Formula & Symmetry & Theory & Result \\
\hline
AlBaGe & No. 187 & r²SCAN & Al NQCC (absolute value) 0.369 MHz; frequency of the uppermost Al NQR line 0.111 MHz; principal EFG component V$_{zz}$ at the Ge site -0.82 ×10²¹ V/m²; EFG asymmetry (Ge) 0.00; Ge NQCC (absolute value) 3.89 MHz; frequency of the uppermost Ge NQR line 0.648 MHz \\
LaPd2Al & Pnma & r²SCAN & Pd NQCC (absolute value) 143 MHz; frequency of the uppermost Pd NQR line 38.7 MHz; principal EFG component V$_{zz}$ at the Al site 2.15 ×10²¹ V/m²; EFG asymmetry (Al) 0.03; Al NQCC (absolute value) 7.62 MHz; frequency of the uppermost Al NQR line 2.29 MHz \\
C$_{11}$H$_{19}$NO & No. 2 & r2SCAN+rVV10 & N NQCC (absolute value) 3.18 MHz; frequency of the uppermost N NQR line 2.69 MHz \\
Zn$_{2}$Pt$_{2}$Mg & No. 127 & r²SCAN & Zn NQCC (absolute value) 10.9 MHz; frequency of the uppermost Zn NQR line 3.24 MHz \\
FeYBC & No. 129 & r²SCAN & B NQCC (absolute value) 2.09 MHz; frequency of the uppermost B NQR line 1.04 MHz; principal EFG component V$_{zz}$ at the C site -2.93 ×10²¹ V/m²; EFG asymmetry (C) 0.00 \\
Au$_{2}$ZrSc & No. 6 & r²SCAN & Zr NQCC (absolute value) 5.48 MHz; frequency of the uppermost Zr NQR line 1.51 MHz \\
ULiGeO$_{5}$ & No. 15 & r2SCAN+U & Ge NQCC (absolute value) 9.23 MHz; frequency of the uppermost Ge NQR line 1.50 MHz \\
CoMgBiO$_{5}$ & No. 14 & r2SCAN+U & Mg NQCC (absolute value) 4.45 MHz; frequency of the uppermost Mg NQR line 1.20 MHz; principal EFG component V$_{zz}$ at the Co site 15.9 ×10²¹ V/m²; EFG asymmetry (Co) 0.36; Co NQCC (absolute value) 161 MHz; frequency of the uppermost Co NQR line 34.1 MHz \\
InZn$_{2}$Ba$_{3}$ & No. 123 & r²SCAN & In NQCC (absolute value) 114 MHz; frequency of the uppermost In NQR line 19.0 MHz \\
InRh$_{6}$Mo & No. 123 & r²SCAN & In NQCC (absolute value) 64.5 MHz; frequency of the uppermost In NQR line 10.8 MHz \\
HfZr2Ru5B2 & P4/mbm & r²SCAN & Zr NQCC (absolute value) 21.0 MHz; frequency of the uppermost Zr NQR line 6.22 MHz; principal EFG component V$_{zz}$ at the B site 0.09 ×10²¹ V/m²; EFG asymmetry (B) 0.46; B NQCC (absolute value) 0.089 MHz; frequency of the uppermost B NQR line 0.046 MHz \\
LaOs4B4 & P42/n & r²SCAN & B NQCC (absolute value) 1.37 MHz; frequency of the uppermost B NQR line 0.708 MHz \\